With GGA-PBEsol, we obtain for Tl2HgBiF6 (Fm-3m, No. 225) a unit cell volume (Z = 4) of 821.7 Å³.

With rVV10, we obtain for YZr2Al (P4/mmm) a unit cell volume (4 atoms) of 91.47 Å³ and a volume per atom of 22.87 Å³.

Calculations on MgCdGe2Bi4 (I-4, No. 82) with PET-OMat-S (machine-learned potential) yield a unit cell volume of 579.7 Å³ and a number of atoms in the cell of 16.

With PBE+D3(BJ), we obtain for elemental selenium (Pmma, No. 51) a unit cell volume (4 atoms) of 89.23 Å³.

With PET-OMat-S (machine-learned potential), we obtain for YCr2CoC (P4/mmm, No. 123) a unit cell volume of 65.23 Å³ and a number of formula units Z of 1.

With HSE, we obtain for BiHgO2I (P2_1/m, No. 11) a unit cell volume of 254.9 Å³ and a number of formula units Z of 2.

Calculations on PdNiGa (P4/nmm) with r²SCAN yield a unit cell volume (6 atoms) of 80.18 Å³.

With PET-OMat-S (machine-learned potential), we obtain for Pb7Si4C3 (R3m) a unit cell volume (hexagonal axes) of 1045 Å³, a number of formula units Z of 3 and a volume per atom of 24.87 Å³.